r²SCAN+rVV10 run on (0001) TlTbSe₂ surface [R3̄m], top layer half a layer of Tl, then Se finished: E_surf = 0.3 J/m2
r²SCAN+rVV10 run on (101̄2) HgCd₂PoTe₂ surface [P3m1] finished: E_surf = 0.3 J/m2
DFT-r2SCAN run on (110) ZnMoO₄ surface [C2/m] finished: E_surf = 0.2 J/m2
r²SCAN+rVV10 run on (310) orthorhombic SiSe₂ surface [Ibam] finished: E_surf = 0.1 J/m2
DFT-r2SCAN run on Gd2GeO5 [P21/c], (100) surface finished: E_surf = 0.6 J/m2
DFT-r2SCAN run on ThB2C2 [P4/mbm], (111) surface finished: E_surf = 1.5 J/m2
DFT-r2SCAN run on (013) ZrCuSn surface [Pnma] finished: E_surf = 1.5 J/m2
BEEF-vdW run on (0001) Ni₃AuSb₈ surface [R3̄], 10.9 Å thick film (remark: doubtful: it includes the strain energy of another functional's geometry) finished: E_surf = 1.0 J/m2
DFT-r2SCAN run on (0001) ZrNbC₂ surface [R3̄m], top layer half a layer of Zr, then C finished: E_surf = 3.7 J/m2
DFT-r2SCAN run on (211) ordered Mg₀.₂Cd₀.₈O surface [I4̄] finished: E_surf = 1.2 J/m2
r²SCAN+U run on (221̄) CaNiGe₂O₆ surface [C2/c] finished: E_surf = 1.1 J/m2
PET-OMat-S (machine-learned potential) run on (101̄0) MnAl₅ surface [P6₃22], 12.4 Å thick film finished: E_surf = 1.4 J/m2
PET-OMAD-S (machine-learned potential) run on (100) LaIr₂GeSi surface [I4mm], 4.1 Å thick film finished: E_surf = 1.7 J/m2
DFT-PBEsol run on (010) AgCd₂GaSe₄ surface [Cm], 6.3 Å thick film finished: E_surf = 0.3 J/m2
DFT-r2SCAN run on (311) NaBa₂IrO₆ surface [Fm3̄m] finished: E_surf = 0.9 J/m2
DFT-r2SCAN run on (010) Cu₂ZnSiSe₂S₂ surface [Fmm2], top layer half a layer of Cu, then Se finished: E_surf = 0.6 J/m2
r²SCAN+rVV10 run on (210) CaRhBi surface [Pnma] finished: E_surf = 1.0 J/m2
DFT-r2SCAN run on (010) ordered Hg₀.₅Cd₀.₅Te surface [Pbam] finished: E_surf = 0.2 J/m2
r²SCAN+rVV10 run on (101̄1) SrAs surface [P6̄2m] finished: E_surf = 0.9 J/m2
rev-vdW-DF2 run on (100) SrPd₂ZnAl surface [I4̄m2], 6.3 Å thick film (remark: doubtful: it includes the strain energy of another functional's geometry) finished: E_surf = 1.1 J/m2
DFT-HSE06 run on (010) Ta₁₁W surface [Cmmm], 6.9 Å thick film (remark: doubtful: it includes the strain energy of another functional's geometry) finished: E_surf = 2.7 J/m2
DFT-r2SCAN run on (112) Os₂Sn₃ surface [P4̄c2] (remark: may be polar) finished: E_surf = 1.5 J/m2
DFT-r2SCAN run on (001) Si₂BP surface [I4̄2d] (remark: may be polar) finished: E_surf = 1.7 J/m2
DFT-r2SCAN run on HfTi2Nb4Mo [R3m], (11-20) surface finished: E_surf = 2.1 J/m2